{"compound": "CaYPtGa", "space_group": "Amm2", "method": "r²SCAN", "electric field gradient (EFG) Vzz at calcium nuclei [×10²¹ V/m²]": -1.86, "electric field gradient asymmetry η at the calcium nucleus": 0.39, "magnitude of the Ca quadrupole coupling constant [MHz]": 1.84, "highest Ca NQR frequency [MHz]": 0.388, "electric field gradient (EFG) Vzz at yttrium nuclei [×10²¹ V/m²]": -5.39, "electric field gradient asymmetry η at the yttrium nucleus": 0.31}
{"compound": "epsilon-VO(PO4)", "space_group": "Cc", "method": "r²SCAN", "remark": "signs depend on the cell's orientation", "electro-optic tensor element r23 [pm/V]": 1.27, "electro-optic tensor element r13 [pm/V]": 0.99, "electro-optic tensor element r21 [pm/V]": -0.58, "electro-optic tensor element r53 [pm/V]": -0.25}
{"compound": "Cu3Au-type Pd3Sn", "system": "biaxially strained by -1.5% in the (111) plane", "method": "HSE06", "E_strain [meV atom⁻¹]": 5.145, "mean in-plane stress σ∥ (positive = tensile) [GPa]": -3.975}
{"compound": "Rb2B12H12", "space_group": "Fm-3", "method": "r²SCAN", "occupation n_4p per Rb atom": 6.0, "occupied Rb 4p band center relative to the valence band maximum [eV]": -8.55, "occupation n_2p per B atom": 2.4, "occupied B 2p band center relative to the valence band maximum [eV]": -2.13, "occupation n_1s per H atom": 1.0, "occupied H 1s band center relative to the valence band maximum [eV]": -2.32}
{"compound": "In3Al2P3As2", "space_group": "Imm2", "system": "biaxially strained by +1% in the (001) plane", "method": "HSE06", "a [Å]": 4.139, "lattice parameter b [Å]": 4.149, "c-axis lattice parameter [Å]": 28.78, "crystal density [g/cm³]": 4.308, "⟨dNN⟩ [Å]": 2.499, "min. P–1NN distance [Å]": 2.418}
{"compound": "film of CaAg(010) (Cmcm) on Cu(111) (Fm-3m)", "method": "r2SCAN+rVV10", "work of separation [J/m2]": 2.00, "closest atomic contact across the interface [Å]": 2.62, "contact potential difference Φ(CaAg) − Φ(Cu) [eV]": -2.04}
{"compound": "Ta4VW", "space_group": "P4mm", "method": "r²SCAN", "crystal density [g/cm³]": 15.69, "⟨dNN⟩ [Å]": 2.772}
{"compound": "PtTiF4", "space_group": "P21/m", "method": "r2SCAN+U", "E_form [eV per atom]": -2.90}
{"compound": "Lu7Ni2Te2", "space_group": "Imm2", "method": "r²SCAN", "ħω_p [eV]": 2.18, "root-mean-square Fermi velocity [×10⁵ m/s]": 2.49, "resistivity–mean free path product (ρλ) [×10⁻¹⁶ Ω m²]": 29.4, "minimum unscreened plasma frequency [eV]": 0.88, "maximum Drude plasma frequency [eV]": 3.51, "product of bulk resistivity and mean free path (ρ0λ) along the optimal axis [×10⁻¹⁶ Ω m²]": 12.2}
{"compound": "InSb-IV", "space_group": "Cmcm", "experiment": "InSb (F-43m): Debye temperature = 200 K (calorimetric, limit at 0 K)", "method": "r2SCAN+rVV10", "maximum phonon frequency [cm⁻¹]": 153, "DOS-weighted average phonon frequency ωav [cm⁻¹]": 86, "Debye temperature ΘD based on the mean phonon frequency ⟨ω⟩ [K]": 166, "largest phonon DOS gap [cm⁻¹]": 0, "vibrational energy at 0 K [meV atom⁻¹]": 16.0, "specific heat cv at 298 K [kJ/(kg K)]": 0.207}
{"compound": "HfTi3Se8", "space_group": "P1", "method": "B1WC", "computed band-gap energy [eV]": 0.75}
{"compound": "TiTa5Nb2", "space_group": "I4/mmm", "method": "r²SCAN", "mean Bader charge on titanium atoms [e]": 1.02, "mean Bader charge on tantalum atoms [e]": -0.23, "mean Bader charge on niobium atoms [e]": 0.05}
{"compound": "amorphous HfAl2O5", "system": "O vacancy", "method": "HSE06", "remark": "this method missed its lab check; a learned potential made the glass; only 5 of 12 sites gave a value", "1σ site-to-site variation in the vertical trap level above EV, charge state change -1 to -2 [eV]": 0.27}
{"compound": "Re3C", "space_group": "Pnma", "system": "spin-restricted", "method": "r²SCAN", "volume per atom [Å^3/atom]": 12.2}
{"compound": "Cu3TaSe2S2", "space_group": "Cmm2", "method": "r²SCAN", "static dielectric constant": 6.5}
{"compound": "InGa2SbN4", "space_group": "R3m", "method": "r²SCAN", "remark": "doubtful: two programs disagree under PBEsol", "E_form [eV per atom]": 0.03}
{"compound": "melt-quenched amorphous Ge–Sb–Te–Se (26 at.% Ge, 21 at.% Sb, 23 at.% Te and 30 at.% Se)", "method": "r2SCAN+rVV10", "remark": "a learned potential made the glass", "mass per unit volume [g/cm³]": 5.307, "Young's modulus of elasticity [GPa]": 24.906, "average CN": 2.823, "average bond length [Å]": 2.653, "formation energy per atom (E_form) [eV per atom]": -0.062}
{"compound": "VTaGe4", "space_group": "C2/m", "system": "at a pressure of 20 GPa", "method": "optB88-vdW", "DOS within ~0.2 eV of EF [states/eV per atom]": 0.336}
{"compound": "melt-quenched amorphous Al-Si-B-O-N (cation ratio Al:Si:B = 62:21:17, N/(N+O) = 0.47)", "method": "r²SCAN", "remark": "a learned potential made the glass", "zero-frequency dielectric constant": 8.626}
{"compound": "La2NiCu3Sn4", "space_group": "P-4m2", "method": "r²SCAN", "bare intraband plasma frequency ħω_p [eV]": 4.25, "lowest of the three principal unscreened plasma energies [eV]": 3.15, "position of the lowest plasmon resonance [eV]": 13.18, "−ε′/ε″ (633 nm)": 0.07, "fraction of incident sunlight absorbed by an opaque specimen [%]": 42, "light transmittance τv of a 10 nm layer [%]": 28}
{"compound": "chalcopyrite AgAlS2", "space_group": "I-42d", "method": "the study of doping limits (r2SCAN, against HSE06's band edges)", "n-type dopability limit below the conduction-band minimum (CBM) [eV]": 1.14, "p-type pinning energy relative to the VBM [eV]": -0.04}
{"compound": "BaSrMnS3", "space_group": "Pnma", "method": "r2SCAN+rVV10", "shortest Mn–S bond length [Å]": 2.39, "shortest Sr–S bond length [Å]": 2.93, "shortest Ba–S bond length [Å]": 3.15}
{"compound": "K3SbSe3", "space_group": "R3m", "system": "on the lattice of K3SbTe3", "method": "HSE06", "computed band-gap energy [eV]": 2.87}
{"compound": "Ca2Zn7Al", "space_group": "P-4m2", "method": "r²SCAN", "ε1 at 633 nm": -13, "imaginary part of the dielectric function at 633 nm": 15}